Simulation summary

wurtzite aluminium nitride in P63mc, Mg-for-Al substitution (Mg_{Al}) | the study of a defect in DD-RSH-CAM (with r2SCAN's lattice and size correction) | DD-RSH-CAM acceptor ionisation energy of the defect, measured from the valence band edge: 1.36 eV | DD-RSH-CAM energy separation between the deepest defect level and the nearer of the VBM and CBM: 1.36 eV